Computed values

SrRuO₃ (SRO) (space group P2₁/m, No. 11), for T = 300 K by r²SCAN → lattice contribution to the thermal conductivity along a within one grain of size 100 nm 2.9 W/mK, b-axis lattice thermal conductivity of a single 100 nm grain 11 W/mK, lattice thermal conductivity along the c axis within a single 100 nm grain 3.6 W/mK
Mo(100)/monolayer WSSe (Se side down) contact by r2SCAN+rVV10 with HSE06 band edges (remark: this method failed a lab check: a barrier's change between two contacts, against spectra) → φ_Bn 0.791 eV, φ_Bp 1.14 eV
MgI2 on In2Se3-oct by HSE06 with r2SCAN's spin-orbit shift → theoretical E_g(In₂Se₃-oct) 1.50 eV, theoretical E_g(MgI₂) 4.25 eV
ferroelectric orthorhombic zirconia, Sb_Zr by r2SCAN with HSE06 band edges → ZPL position for hole capture by a center of charge -1 2.93 eV, reorganization energy for hole capture by the q = -1 defect 0.96 eV, average phonon energy ⟨ħω⟩ for hole trapping at a defect of charge -1 63 meV, HR factor S, lower limit (h⁺ capture, charge state -1) 15.1, classical barrier for nonradiative hole capture in charge state -1 1.01 eV, luminescence band maximum for radiative capture of a hole by the defect with charge -1 1.97 eV
β-gallium(II) sulfide (space group P6₃/mmc, No. 194), electrons in the conduction band by r2SCAN + SOC → S (900 K, doping 1e+18 cm⁻³) -724 μV K⁻¹, S (900 K, doping 1e+19 cm⁻³) -526 μV K⁻¹, S (900 K, doping 1e+20 cm⁻³) -328 μV K⁻¹, S (900 K, doping 1e+21 cm⁻³) -140 μV K⁻¹
TaMnFeCo (space group F-43m, No. 216) by r²SCAN → total DOS at the Fermi energy calculated with SOC 0.46 per eV per atom, spin-orbit-corrected cohesive energy E_coh 5.13 eV atom⁻¹
NiPd₂Pt (space group P4mm, No. 99) by r²SCAN → optical dielectric constant (real part, 633 nm) -18, imaginary dielectric function ε_2(633 nm) 18
NbRuTe4 (space group Pmn21) by r2SCAN+rVV10 → mean atomic volume 25.9 Å³ per atom
Ag₂SiS₃ (space group Cc, No. 9), (11-1) surface by r2SCAN+rVV10 → surface energy 0.52 J/m2
Cs₂Pu₃O₈(SeO₃)₂ (space group P-1, No. 2) by r²SCAN → magnetic moment 0.29 μB per atom
AuNbSbTe₄ (space group C2/m, No. 12) by r2SCAN+rVV10 → magnetic moment 0.00 μB per atom
Ba₂BiInSe₅ (space group Cmc2₁, No. 36) by r2SCAN+rVV10 → effective mass of electrons 0.25 m_0
InGa₂Sn₃ (space group Pn-3m, No. 224) by r²SCAN → Bader volume averaged over In sites 27.2 Å³, Bader volume averaged over Ga sites 20.8 Å³, Bader volume averaged over Sn sites 29.9 Å³
Tl₃HSe₂O₈ (space group C2/m, No. 12) by HSE06 → theoretical band gap 4.98 eV
C₆Cl₄O₂ (space group P2₁/c, No. 14), at p = 3 GPa by vdW-DF-C09 → effective mass of electrons 1.84 m_0
Y₂In₃Si (space group Pmm2, No. 25) by r²SCAN → reflectivity (450 nm) 56 %, reflectivity (550 nm) 58 %, reflectivity (633 nm) 59 %, reflectivity (650 nm) 59 %
Sc₂CuAu (space group Fm-3m, No. 225) by r²SCAN → Sc 3d contribution to N(E_F) in states per eV per Sc atom 0.70, Cu 3d contribution to N(E_F) in states per eV per Cu atom 0.10, Au 5d contribution to N(E_F) in states per eV per Au atom 0.082
LaYTe₃ (space group Cmcm, No. 63), (021) surface, terminated by a half layer of Y, with Te beneath, from the bulk band edges by HSE06 → E_vac − E_VBM 5.35 eV
Cu2HgSnSe2S2 (space group Fmm2) by r²SCAN → average second-order on-site IFC of Cu atoms 57 N/m, average second-order on-site IFC of Hg atoms 63 N/m, average second-order on-site IFC of Sn atoms 181 N/m, average second-order on-site IFC of Se atoms 124 N/m, average second-order on-site IFC of S atoms 124 N/m
CoRh₂Ir (space group I4/mmm, No. 139) by r²SCAN → unscreened plasma energy of the conduction electrons 4.13 eV, lowest bare plasma energy over all polarisations 3.95 eV, localised surface plasmon Q factor (−ε_1/ε_2) for 633 nm light 0.69, solar absorptance α_s (opaque) 23 %, T_vis of a 10 nm film 9 %, hyperbolic spectral bandwidth Δ(ħω) 0.00 eV
LiTbP₄O₁₂ (lithium terbium tetraphosphate) (space group C2/c, No. 15) by r²SCAN → m_e* (13° from a*) 0.52 m_0, electron effective mass along [010] 0.53 m_0, effective electron mass at 13° to the c direction 0.57 m_0
alpha-tin monosulfide by HSE06 + SOC → intrinsic σ/τ along the a axis at 600 K 0.0078 ×10¹⁸ per Ω m s, intrinsic σ/τ along the a axis at 900 K 0.12 ×10¹⁸ per Ω m s, intrinsic b-axis conductivity normalised by the relaxation time τ at 600 K 0.0092 ×10¹⁸ per Ω m s, intrinsic b-axis conductivity normalised by the relaxation time τ at 900 K 0.14 ×10¹⁸ per Ω m s, intrinsic σ/τ along c at 600 K 0.0057 ×10¹⁸ per Ω m s, intrinsic σ/τ along c at 900 K 0.087 ×10¹⁸ per Ω m s
orthorhombic strontium stannate (space group Pnma, No. 62), Oᵢ, in the growth regime where the defect forms most readily by r2SCAN with HSE06 band edges (remark: further charges may be stable) → formation energy at the VBM for charge state +1 2.04 eV, formation energy at the VBM for charge state 0 3.02 eV, formation energy at the VBM for charge state -1 6.29 eV, formation energy at the VBM for charge state -2 9.20 eV
Cs₂SrF₄ (space group I4/mmm, No. 139), at p = 4 GPa by HSE06+BSE → ground-state direct-exciton binding energy 1.267 eV, optical gap (lowest bright exciton) 6.755 eV, index of refraction at 589 nm (excitons included) 1.609